Crystal, Symmetry, System, Method, Remark, Result
rhombohedral LiScTi₂O₆, R3̄, -, PBE0, -, theoretical E_g 6.10 eV
monoclinic Sr₃Si₂As₄, C2/c, -, HSE06, -, theoretical minimum direct band gap 1.49 eV
triclinic Ag₇Hg₄AlSn₃TcTe₈Se₈, P1, -, r2SCAN+rVV10, -, density 6.69 g/cm3; cohesive energy E_c 2.91 eV/atom
trigonal La₆NiGe₂S₁₄, P3, -, r2SCAN, -, net magnetization 0.09 μB per atom
rhombohedral Tl₃Y₃HfTe₈, R3̄m, -, r2SCAN+rVV10, -, nearest-neighbour Hf–Te distance 2.93 Å; nearest-neighbour Y–Te distance 3.06 Å; nearest-neighbour Tl–Te distance 3.40 Å
insoluble anhydrite (CaSO₄), -, -, r2SCAN, -, lowest ω_opt(Γ) (< 0 if imaginary) 60.64 cm-1
tetragonal NbRu (101)/orthorhombic BaZnOS (110) contact, -, -, r2SCAN+rVV10 with HSE06 band edges, this method failed a lab check: a barrier's change between two metals on one substrate, E_c − E_F at the interface 1.49 eV; E_F − E_v at the interface 1.89 eV
monoclinic K₂NaPbF₈, P2/m, -, r2SCAN, -, energy above the hull (EAH) 52 meV/atom; cohesive energy E_c 3.47 eV/atom; density 3.95 g/cm3; E_form (SOC) -2.394 eV/atom
orthorhombic La₃GaO₆, Cmc2₁, -, r2SCAN, -, most intense Raman peak 357 cm-1; percentage share of the strongest Raman line in the spectrum's area 11; scattering efficiency of the strongest Raman line 55 ×10⁻⁹ per cm per sr; Raman efficiency summed over all modes 490 ×10⁻⁹ per cm per sr; average ion-clamped dielectric constant 4.02
Bi3ScMo2O12, C2/c, -, Boltzmann equation in the hybrid HSE06, -, "proportion of lattice thermal conductivity due to interband phonon tunnelling at room temperature (Boltzmann transport, HSE06) 33.61 %; κ_L anisotropy (max/min) at room temperature from the HSE06 phonon BTE 1.97; phonon thermal conductivity κ_ph in the direction where it is lowest, from the Boltzmann equation with HSE06 at room temperature 0.93 W/(m·K); average phonon linewidth-to-frequency ratio at room temperature from the Boltzmann transport equation with HSE06 3.47 %; average lattice thermal conductivity at room temperature from the Boltzmann transport equation (HSE06) 1.33 W/(m·K); orientation-averaged phonon thermal conductivity at room temperature for a crystallite size of 20 nm, calculated with the HSE06 hybrid functional 0.991 W/(m·K)"
1T-NbS₂, P3̄m1, -, r2SCAN+rVV10, -, Bader partial charge averaged over Nb sites 1.82 e; Bader partial charge averaged over S sites -0.91 e
triclinic V₂O₃, P1̄, -, r2SCAN+U, -, "rms vibrational amplitude of V in the a direction at 298 K 0.064 Å; square root of the b-axis mean-square displacement of V at 298 K 0.061 Å; root mean square atomic displacement (V, ∥ c, 298 K) 0.061 Å; rms vibrational amplitude of O in the a direction at 298 K 0.070 Å; square root of the b-axis mean-square displacement of O at 298 K 0.070 Å; root mean square atomic displacement (O, ∥ c, 298 K) 0.075 Å"
MnCu3, Pm-3m, -, "r2SCAN+DMFT at 600 K with a fixed double counting, paramagnetic", -, "paramagnetic DMFT band gap 0.0 eV; max. local √⟨m_z²⟩ (DMFT) 3.70 μB; maximum persistent local moment μ_loc (one Cartesian component, paramagnetic DMFT) 3.60 μB"
Cu11Ga3, Amm2, -, r2SCAN, -, unscreened Drude plasma frequency ħω_p 7.27 eV; minimum unscreened ħω_p over polarizations 6.05 eV; lowest volume plasmon energy E_p 13.53 eV; plasmonic FOM (−Re ε/Im ε) at 633 nm 2.6; solar absorptance of an opaque sample 21 %; daylight transmission at 10 nm thickness 45 %
rhombohedral Ge₄TeSe₃, R3m, -, r2SCAN + SOC, "The undoped crystal's own electrons and holes change the coefficient by 10 μV/K or more up to 10¹⁸ per cm³ at 300 K, up to 10¹⁹ at 600 K and up to 10²⁰ at 900 K, and the second set's often at heavier doping and lower temperature too. Those values hang on the gap, and on giving electrons and holes the same relaxation time. r2SCAN usually makes a gap too narrow. HSE06 gives these bands a gap of 0.21 eV", intrinsic σ/τ along the a axis at room temperature 0.13 ×10¹⁸ per Ω m s; intrinsic σ/τ along the a axis at 600 K 1.2 ×10¹⁸ per Ω m s; intrinsic σ/τ along the a axis at 900 K 3.6 ×10¹⁸ per Ω m s; relaxation-time-normalized electrical conductivity of the undoped crystal parallel to the c axis at room temperature 0.16 ×10¹⁸ per Ω m s; relaxation-time-normalized electrical conductivity of the undoped crystal parallel to the c axis at 600 K 1.4 ×10¹⁸ per Ω m s; relaxation-time-normalized electrical conductivity of the undoped crystal parallel to the c axis at 900 K 4.1 ×10¹⁸ per Ω m s
LaPd2Au, R-3m, -, PBEsol, without LO-TO splitting, maximum zone-center phonon frequency (no LO-TO splitting) 171 cm-1
monoclinic Sr₃Ac₂UP₆, C2/m, -, r2SCAN+rVV10, -, theoretical minimum direct band gap 0.73 eV; theoretical E_gap with SO coupling 0.62 eV
Ni2SbTe2, P63/mmc, -, r2SCAN+rVV10, "metallic, and in good metals electrons carry most of the heat", "r²SCAN Wiedemann-Franz electronic thermal conductivity κ_el at room temperature 24 W/(m·K); B/G 2.09; compressional wave velocity 3.36 km s⁻¹; sound velocity v_T (shear mode) 1.82 km s⁻¹; average sound velocity 2.03 km s⁻¹; Debye temperature 220 K; κ_ph,min 0.51 W/(m·K)"
monolayer ZrSe2 on graphite, -, -, r2SCAN+rVV10 with HSE06 band edges, "this method failed a lab check: a barrier's change between two contacts, against spectra", E_c − E_F at the interface 0.224 eV; E_F − E_v at the interface 0.818 eV
tetragonal Y₅In, P4/mmm, -, r2SCAN, -, unscreened Drude plasma frequency ħω_p 2.94 eV; minimum unscreened ħω_p over polarizations 1.07 eV; lowest volume plasmon energy E_p 12.32 eV; solar absorptance of an opaque sample 46 %; daylight transmission at 10 nm thickness 31 %; width of the hyperbolic region 0.00 eV
triclinic C₁₃H₉Cl₂N₅OS₂, P1̄, -, r2SCAN+rVV10, -, conduction-band effective mass 19.00 m_e
monolayer WSSe (S side down) on Pt(111), -, -, r2SCAN+rVV10, -, W_ad (unrelaxed) 1.045 J/m²; interlayer spacing at the contact 2.386 Å; contact work function 5.807 eV; sheet-induced vacuum level shift -1.627 eV
trigonal Pd₃V₂S₈, P3̄m1, "2D sheet, 2L", rVV10, -, theoretical E_g 1.26 eV
Si2Se3S, Cm, "(100) surface, ending in Se over S, from the bulk band edges", r2SCAN+rVV10, -, surface electron affinity 3.86 eV